formula, space group, functional, remark, result
Mg4(CN2)3(N3)2, R-3m, r²SCAN, -, cell volume (hexagonal axes) 671.5 Å³; number of atoms in the cell 57
nickel hydride, P42/mmc, PBEsol, -, cell volume 27.02 Å³; number of formula units Z 2
Tl6WO12, R-3, r2SCAN+rVV10, -, cell volume (hexagonal axes) 767.9 Å³; number of atoms in the cell 57
DyS2, P4/nmm, r²SCAN, -, cell volume (6 atoms) 117.9 Å³; volume per atom 19.65 Å³
YAlN2, P-6m2, LAK, -, cell volume 57.01 Å³; number of atoms in the cell 4
sodium hexafluoroaluminate, I4/mmm, PBEsol, -, cell volume 287.6 Å³; number of atoms in the cell 20
TaMo5, P-1, r²SCAN, -, cell volume 95.86 Å³; number of formula units Z 1; volume per atom 15.98 Å³
silicon carbide, Pmma, PBEsol, -, cell volume (8 atoms) 85.22 Å³
ScAlP2, P3m1, PET-OMAD-S (machine-learned potential), -, cell volume (4 atoms) 91.66 Å³
diiron phosphide, Fm-3m, PBE, -, cell volume (12 atoms) 143.7 Å³
Mg9Hg8Br18, P-31m, r²SCAN, -, cell volume (Z = 1) 1034 Å³
SrTeSO6, R3, r2SCAN+D3(BJ)-ATM, -, cell volume (hexagonal axes) 582.2 Å³; number of formula units Z 3; volume per atom 21.56 Å³
MgNiGa, Imma, r²SCAN, -, cell volume 172.8 Å³; number of atoms in the cell 12
L11 PtCu, R-3m, PBE, -, "cell volume (hexagonal axes, Z = 3) 84.71 Å³"
cesium cyanide, Pmmn, PET-MAD-S 1.6+D3(BJ) (machine-learned potential), -, cell volume (6 atoms) 182.0 Å³
beta-Zr, Im-3m, PET-OMat-S (machine-learned potential), -, cell volume 45.58 Å³; number of atoms in the cell 2
La6TaO12, R-3, r²SCAN, -, cell volume (hexagonal axes) 915.0 Å³; number of atoms in the cell 57
HfNiGe, Pnma, r²SCAN, -, cell volume 181.6 Å³; number of formula units Z 4
MgCoSi2, Cmcm, r²SCAN, -, cell volume 217.1 Å³; number of formula units Z 4; volume per atom 13.57 Å³
Ga4P3As, R-3m, LDA, -, cell volume (hexagonal axes) 402.3 Å³; number of formula units Z 3; volume per atom 16.76 Å³
WMoAs4Te4, Pmma, optB86b-vdW, -, cell volume 520.4 Å³; number of formula units Z 2; volume per atom 26.02 Å³
Ga3P2As, Imm2, PBEsol, -, cell volume (12 atoms) 250.9 Å³
ScAu2Zn, Fm-3m, HSE06, -, cell volume (Z = 4) 281.5 Å³
Dy4GaSbS9, Aea2, HSEsol, -, cell volume 2533 Å³; number of atoms in the cell 120
La13Ni2Zn4, Immm, r²SCAN, -, cell volume 1170 Å³; number of atoms in the cell 38
NaAlTe2, P3121, r²SCAN, -, cell volume (Z = 3) 397.2 Å³; volume per atom 33.10 Å³
ZrCo4Cu, F-43m, r²SCAN, doubtful, cell volume 305.6 Å³; number of formula units Z 4
Sc2RuIr, Fm-3m, MACE-MPA-0 (machine-learned potential), -, cell volume 265.6 Å³; number of atoms in the cell 16
cubic barium fluoride, Fm-3m, PBEsol, -, cell volume 235.1 Å³; number of formula units Z 4
Hf3NbCN3, Pm-3m, r²SCAN, -, cell volume 92.77 Å³; number of atoms in the cell 8; volume per atom 11.60 Å³
wurtzite gallium arsenide, P63mc, rev-vdW-DF2, -, cell volume 92.14 Å³; number of formula units Z 2
lithium hydrosulfide, Cc, r2SCAN+rVV10, -, cell volume (Z = 4) 184.0 Å³